First-principles data

Compound	Symmetry	Theory	Result
LiAsF₆	R3̄, No. 148	G0W0 with spin-orbit coupling	theoretical band gap 11.37 eV
TlBi₂NpO₈	C2/m, No. 12	r2SCAN shifted to the HSE06 gap+SOC	refractive index at 589 nm (at 9° from a) 2.49; refractive index at 589 nm (nearly perpendicular to the ab plane) 2.77; refractive index at 589 nm (along b) 2.75